First-principles data

Compound  Space group  Method  Remark  B/G ratio  Longitudinal wave speed cL [km/s]  Shear sound velocity [km/s]  Debye sound velocity vD [km/s]  Debye temperature (ΘD) [K]  Amorphous limit of the lattice thermal conductivity [W m⁻¹ K⁻¹]
Cr2FeAl intermetallic  Immm  r2SCAN  metallic, and in good metals electrons carry most of the heat  1.17  6.51  4.12  4.53  582  1.5
iridium palladium germanide Ir3PdGe4  Pm  r2SCAN  metallic, and in good metals electrons carry most of the heat  2.36  4.64  2.42  2.70  321  0.84
TiVMoZn  P4mm  r2SCAN  metallic, and in good metals electrons carry most of the heat  3.08  5.46  2.60  2.92  354  0.98
indium tantalate (InTaO4)  Pnc2  r2SCAN  -  2.52  5.81  2.96  3.32  430  1.2
zirconium titanium sulfide ZrTiS4  P2/m  r²SCAN+rVV10  -  1.42  4.68  2.82  3.12  336  0.75
VPd5Pt4 intermetallic  C2/m  r2SCAN  metallic, and in good metals electrons carry most of the heat  2.88  4.57  2.23  2.50  303  0.83
zirconium iron silicide ZrFeSi  Pnma  r2SCAN  metallic, and in good metals electrons carry most of the heat  1.56  6.70  3.94  4.37  522  1.3
Ti3NSe  Cmcm  r2SCAN  metallic, and in good metals electrons carry most of the heat  1.91  6.87  3.82  4.25  533  1.4
VW6Mo  P4/mmm  r2SCAN  metallic, and in good metals electrons carry most of the heat  2.11  5.41  2.92  3.26  388  1.0
BiIn2WO8  Cmmm  r2SCAN  metallic, and in good metals electrons carry most of the heat  2.33  5.77  3.02  3.37  427  1.2
MnNi2Pd6  C2/m  r2SCAN  metallic, and in good metals electrons carry most of the heat  2.56  4.90  2.48  2.78  343  0.94
Li13In3 intermetallic  Fd-3m  r2SCAN  metallic, and in good metals electrons carry most of the heat  1.23  4.40  2.75  3.03  342  0.79